Calculations on orthorhombic Ti6NbIr5 in Immm, orthorhombic with DFT (r2SCAN) yield a unit cell volume (Z = 2) of 361.7 Å³ and a volume per atom of 15.07 Å³. With optB88-vdW, we obtain for spinel cadmium gallium oxide a unit cell volume of 660.7 Å³, a number of formula units Z of 8 and a volume per atom of 11.80 Å³. Calculations on Cd3Hg2S4Se in R3m with Stillinger-Weber (force field) yield a unit cell volume (hexagonal axes, 30 atoms) of 765.2 Å³. With DFT (r2SCAN), we obtain for orthorhombic LaPO4 (lanthanum(III) phosphate) in Pnma, orthorhombic a unit cell volume (Z = 4) of 356.9 Å³. Calculations on orthorhombic Mg6Au5Zn in Immm, orthorhombic with DFT (r2SCAN) yield a unit cell volume (Z = 2) of 419.3 Å³. With DFT (r2SCAN), we obtain for tetragonal MgY2Cu2 in P4/mbm, tetragonal a unit cell volume (10 atoms) of 215.6 Å³. With SevenNet-l3i5 (machine-learned potential), we obtain for orthorhombic LuTaO4 (lutetium orthotantalate) in Pnc2, orthorhombic a unit cell volume of 152.2 Å³ and a number of formula units Z of 2. With DFT (r2SCAN), we obtain for rhombohedral BaCa2Zn2Ga2 in R-3m, rhombohedral a unit cell volume (hexagonal axes, 21 atoms) of 565.1 Å³ and a volume per atom of 26.91 Å³. With DFT (PBE), we obtain for anatase hafnium(IV) oxide a unit cell volume of 167.7 Å³ and a number of formula units Z of 4. With DFT (r2SCAN), we obtain for monoclinic Mg3ZnCd2Te6 in Cm, monoclinic a unit cell volume (24 atoms) of 798.7 Å³. With DFT (PBEsol), we obtain for monoclinic Sc5B2N7 in C2/m, monoclinic a unit cell volume of 302.4 Å³ and a number of atoms in the cell of 28. Calculations on tetragonal Rh2NbGa in I4/mmm, tetragonal with DFT (r2SCAN) yield a unit cell volume (Z = 2) of 117.7 Å³. Calculations on tetragonal InGaAl2P4 in P-42m, tetragonal with PET-OMAD-S (machine-learned potential) yield a unit cell volume of 172.1 Å³ and a number of formula units Z of 1. Calculations on tetragonal Fe2RhCo2NiGa2 in P-4m2, tetragonal with hybrid DFT (HSE06) yield a unit cell volume (Z = 1) of 99.71 Å³. With DFT (PBEsol), we obtain for fluorite-type barium difluoride a unit cell volume (Z = 4) of 230.5 Å³. Calculations on orthorhombic Sn5SeS4 in Ama2, orthorhombic with DFT (r2SCAN) yield a unit cell volume of 1056 Å³ and a number of formula units Z of 4.